pentahydroborite (CaB2O(OH)6·2H2O), (001) facet, terminated by H over H, O (out of OH), H, H (out of OH) and O; r²SCAN+rVV10; out-of-plane displacement of outer hydrogen atoms (positive away from the slab centre): -0.89 Å
BaLaPt2Zn2 (P-3m1), (10-11) surface, ending in half a plane of Ba over Zn; DFT (r2SCAN); out-of-plane displacement of outer barium atoms (positive away from the slab centre): -0.17 Å
CdZnSe2 (R3m), (11-20) facet, terminated by CdZnSe2 over CdZnSe2; r²SCAN+rVV10; out-of-plane displacement of outer zinc atoms (positive away from the slab centre): -0.62 Å; out-of-plane displacement of outer cadmium atoms (positive away from the slab centre): -0.37 Å
MnPt3Se8 (R-3m), (0001) surface, ending in 4 Se over MnPt3; r²SCAN+rVV10; out-of-plane displacement of outer selenium atoms (positive away from the slab centre): 0.01 Å